DFT results

1. Sc₂GaGe in Amm2, (100) surface, ScGa-terminated, with ScGe beneath: r2SCAN WF 4.03 eV
2. In₄Ge in C2/m: r2SCAN spectral width of the hyperbolic regime 0.00 eV, interband ε_2 averaged over 800–2500 nm 68
3. Cs₂KAuO₂ in P4₂/mnm: r²SCAN+rVV10 electric field gradient (EFG) V_zz at cesium nuclei -5.05 ×10²¹ V/m², η of the EFG at Cs 0.00, absolute value of eQV_zz/h at the cesium nucleus 0.419 MHz, highest pure quadrupole resonance frequency of cesium 0.090 MHz, electric field gradient (EFG) V_zz at potassium nuclei -8.58 ×10²¹ V/m², η of the EFG at K 0.22
4. Cs₃Bi₂I₆Cl₃ in P3̄m1, using the r2SCAN-rVV10 relaxed structure: TASK calculated energy band gap 3.00 eV [observed: band gap = 2.07 eV]
5. FrCaAsO₄ in P2₁/m: r2SCAN Bader volume averaged over Fr sites 40.6 Å3, Bader volume averaged over Ca sites 12.6 Å3, Bader volume averaged over As sites 7.7 Å3, Bader volume averaged over O sites 17.8 Å3
6. KV₅S₈ in Cm, evaluated at temperature T = 300 K: r2SCAN median v_g of heat-carrying phonons along the direction of lowest κ 2.0 km/s, median lifetime of phonons carrying heat along the worst-conducting direction 15 ps
7. Ba₂Au₇In in P4̄m2: r2SCAN resistivity–mean free path product along the worst axis 22.6 ×10⁻¹⁶ Ω m²
8. Zr4CN in I41md: r2SCAN average QTAIM charge of Zr 1.11 e, average QTAIM charge of C -2.41 e, average QTAIM charge of N -2.01 e